Calculated properties

BaAu₂Ga₂ (space group P4/nmm) by rSCAN -> volume per atom 22.8 A^3/atom
KSrRhF6 (space group P312) by r2SCAN-L -> volume per atom 16.6 A^3/atom
MnPtCu4 (space group C2/m) by r²SCAN -> volume per atom 12.7 A^3/atom
ScMn6AlGe5 (space group P-6m2) by r²SCAN -> volume per atom 14.3 A^3/atom